Q: What does r2SCAN give for Zr3Co2Cu3 (space group P-62m)?
A: The E_f is -0.14 eV atom⁻¹.